| Crystal | Space group | Method | Result |
|---|---|---|---|
| monoclinic Pt3Sn4 | C2/m | r2SCAN | imaginary part of the interband dielectric function at 3 eV 16; imaginary part of the interband dielectric function at 5 eV 8.9 |
| monoclinic Mg3Cu4Al7 | C2/m | r2SCAN | imaginary part of the interband dielectric function at 3 eV 13; imaginary part of the interband dielectric function at 5 eV 3.6 |
| Hf6ZnAl | P4/mmm | r2SCAN | imaginary part of the interband dielectric function at 3 eV 14; imaginary part of the interband dielectric function at 5 eV 7.9 |
| Sr3Pt2Ga9 | Immm | r2SCAN | imaginary part of the interband dielectric function at 0.5 eV 58; imaginary part of the interband dielectric function at 0.75 eV 53; imaginary part of the interband dielectric function at 1 eV 45; imaginary part of the interband dielectric function at 1.25 eV 32; imaginary part of the interband dielectric function at 1.5 eV 26; imaginary part of the interband dielectric function at 2 eV 20 |
| rhombohedral Sr3MgPt8 | R3m | r2SCAN | imaginary part of the interband dielectric function at 3 eV 10; imaginary part of the interband dielectric function at 5 eV 5.6 |
| Mg6ZnSb | Amm2 | r2SCAN | imaginary part of the interband dielectric function at 3 eV 8.1; imaginary part of the interband dielectric function at 5 eV 1.7 |
| tetragonal V2CrNiIr2Al2 | P-4m2 | r2SCAN | imaginary part of the interband dielectric function at 0.5 eV 60; imaginary part of the interband dielectric function at 0.75 eV 35; imaginary part of the interband dielectric function at 1 eV 23; imaginary part of the interband dielectric function at 1.25 eV 20; imaginary part of the interband dielectric function at 1.5 eV 18; imaginary part of the interband dielectric function at 2 eV 22 |
| Cs2Ag2Br5 | P4/mmm | r2SCAN+rVV10 | imaginary part of the interband dielectric function at 0.5 eV 9.0; imaginary part of the interband dielectric function at 0.75 eV 1.7; imaginary part of the interband dielectric function at 1 eV 0.65; imaginary part of the interband dielectric function at 1.25 eV 1.7; imaginary part of the interband dielectric function at 1.5 eV 1.2; imaginary part of the interband dielectric function at 2 eV 0.63 |